Computed values

Compound; Symmetry; System; Method; Remark; Result; experiment
tetragonal KBa₂Al₂F₁₁; I4/mmm; -; r2SCAN shifted to the HSE06 gap; -; "static index of refraction (electronic only) 1.42; clamped-ion dielectric permittivity ε(∞) 2.03; RI at 589 nm 1.43; long-wavelength Δn 0.003; birefringence at 589 nm 0.003; Abbe value 110"; -
orthorhombic Pd₈Au₂P; Immm; -; DFT-r2SCAN; -; "interband part of Im ε(ω) at a photon energy of 0.5 eV 90; interband part of Im ε(ω) at a photon energy of 0.75 eV 56; interband part of Im ε(ω) at a photon energy of 1 eV 41; interband part of Im ε(ω) at a photon energy of 1.25 eV 34; interband part of Im ε(ω) at a photon energy of 1.5 eV 29; interband part of Im ε(ω) at a photon energy of 2 eV 18"; -
moganite-type aluminum phosphate; P2/c; calculated at 600 K; DFT-r2SCAN; -; ρc_v 2.69 MJ/(m³ K); -
ε-GaSe (0001) deposited on tetragonal Sr₃Ti₂O₇ (001); -; -; r2SCAN+rVV10 with HSE06 band edges; -; "valence band offset of GaSe with respect to Sr₃Ti₂O₇ -0.33 eV; conduction band offset of GaSe with respect to Sr₃Ti₂O₇ -2.00 eV"; -
trigonal dicalcium ferrite; P3̄m1; -; r2SCAN+U; -; ΔE_f -2.38 eV per atom; Ca2Fe2O5 (Pnma): formation enthalpy = -511.3 kcal/mol (298 K)
MgNiSi2; P21/m; -; DFT-r2SCAN; -; "unscreened plasma frequency 5.32 eV; v_F,rms 7.52 ×10⁵ m/s; product of resistivity and mean free path 13.8 ×10⁻¹⁶ Ω m²; lowest Drude plasma frequency 2.97 eV; ħω_p (max) 6.17 eV; ρ_0λ along the best axis 10.4 ×10⁻¹⁶ Ω m²"; -
spinel magnesium thioaluminate; -; -; DFT-r2SCAN; -; "C11 115 GPa; C12 73.6 GPa; C44 61.2 GPa"; -
trigonal Ga₆AsSb₅; P3m1; -; DFT-PBEsol; -; "frequency of the lowest Γ-point optical mode (negative values denote imaginary frequencies) 29.66 cm-1; average lattice thermal conductivity at 300 K 18.17 W/(m K); κ_L (⊥ c, 300 K) 19.44 W/(m K); directionally averaged lattice thermal conductivity at 300 K without isotope scattering 18.50 W/(m K)"; -
orthorhombic Ba₅Zn₆; Cmmm; -; DFT-r2SCAN; -; "C44 8.8 GPa; C55 3.0 GPa; C66 7.1 GPa"; -
tetragonal CuGa₄AlTe₈; P4̄2m; -; HSEsol; -; frequency of the lowest Γ-point optical mode (negative values denote imaginary frequencies) 46.32 cm-1; -
monoclinic Mg₆ZnIn₃; P2₁/m; -; DFT-r2SCAN; -; "d_NN(Mg–Zn) 2.88 Å; d_NN(Mg–In) 2.99 Å"; -
NbPtTl; F-43m; -; DFT-PBEsol; -; "frequency of the lowest Γ-point optical mode (negative values denote imaginary frequencies) 149.1 cm-1; extraordinary minus ordinary refractive index 0.000"; -
tetragonal La₅GaSn₂; I4/mcm; -; DFT-r2SCAN; -; DOS at the Fermi level 0.79 per eV per atom; -
orthorhombic CaHf(PO₄)₂; Pnma; -; DFT-HSE06; -; "calculated lowest direct bandgap 7.19 eV; calculated band gap in the presence of spin-orbit coupling 7.07 eV; calculated lowest direct energy gap with spin–orbit effects 7.16 eV"; -
orthorhombic Ag₂MgHfO₄; Pnnm; -; DFT-r2SCAN; -; "G-modulus 39 GPa; Young's modulus E 105 GPa"; -
orthorhombic Sc₈IrIn₂; Immm; -; DFT-r2SCAN; -; "number of electrons in occupied 5p states per In atom 3.0; centre of gravity of the occupied In 5p states with respect to the Fermi energy -2.05 eV"; -
trigonal bismuth telluroiodide; P3m1; -; HSE06 + SOC; -; "n_i(300 K) 2e+15 cm^-3; n_i(600 K) 3.5e+17 cm^-3; n_i(900 K) 2.9e+18 cm^-3"; -
monoclinic Ba₈Si₃GeO₁₆; Pm; -; SevenNet-0 (machine-learned potential); -; average volume per atom 16.9 Å³/atom; -
tetragonal Lu₃Ir₂Hg; P4/mmm; -; DFT-r2SCAN; -; "number of electrons in occupied 5d states per Hg atom 9.8; centre of gravity of the occupied Hg 5d states with respect to the Fermi energy -7.99 eV"; -
OsOF5; Pnma; -; r2SCAN+rVV10; -; "absolute value of the spin moment μ_S at the Os site (SOC included) 0.35 μ_B; net spin moment with SOC 0.96 μB per formula unit"; -
MgMn2S4; P2/m; -; DFT-r2SCAN; -; "electron effective mass along the b axis 0.87 m₀; electron effective mass along [101̄] 4.1 m₀"; -
tetragonal Ca₅CuGa₄; P4/mmm; -; DFT-r2SCAN; -; "average Bader volume per Ca atom 14.8 Å^3; average Bader volume per Cu atom 30.6 Å^3; average Bader volume per Ga atom 33.5 Å^3"; -
trigonal CaMgHg₂Al₂; P3̄m1; -; DFT-HSE06; -; calculated VBM–CBM gap 0.00 eV; -
Cr2Ga; I4/mmm; (110) surface; DFT-r2SCAN; -; vacuum work function 4.71 eV; -
Sr₂Ni₃; -; (100) surface slab, around 8 angstroms thick, outermost strontium swapped out for europium; DFT-PBEsol; -; "density of states within about 0.2 eV of the Fermi energy 2.004 states/eV per atom; spin polarization around the Fermi energy 69.56 %; highest spin moment of any atom 6.843 μ_B"; -
monoclinic Zn₇S₃TeSe₃; Cm; -; MACE-MPA-0 (machine-learned potential); -; "polycrystalline transverse sound velocity 2.354 km s⁻¹; Debye temperature derived from elastic moduli 275.5 K"; -
Mg2Cd2Te3Se; C2; electrons; HSE06 + SOC; -; "maximum PF/τ at 300 K 1.6 ×10¹⁰ W/(m K² s); maximum PF/τ at 600 K 4.4 ×10¹⁰ W/(m K² s); maximum PF/τ at 900 K 7.8 ×10¹⁰ W/(m K² s)"; -
Ga on GaN(000-1); -; -; r2SCAN with HSE06 band edges; this method failed its lab check; "Φ_Bn 1.04 eV; Φ_Bp 2.11 eV"; -
rhombohedral Sc₂Pd₃Au₃; R32; -; DFT-r2SCAN; -; "Re ε_r at 633 nm wavelength 5.2; ε_2 at 633 nm 22"; -
orthorhombic Na₂Mg₂FeH₈; Pbam; positive charge carriers (holes); HSE06 + SOC; The holes are so heavy that they may hop rather than move in bands, which the calculation assumes; "maximum PF/τ at 300 K 5.5 ×10¹⁰ W/(m K² s); maximum PF/τ at 600 K 6.4 ×10¹⁰ W/(m K² s); maximum PF/τ at 900 K 7.0 ×10¹⁰ W/(m K² s)"; -
tetragonal potassium tetrafluoroaurate; I4/mcm; -; DFT-r2SCAN; -; "Fröhlich α (electrons) 9.26; average LO phonon energy 28 meV"; -
KCuTeBr6; C2; -; DFT-r2SCAN; -; r2SCAN band gap without spin-orbit coupling 1.27 eV; -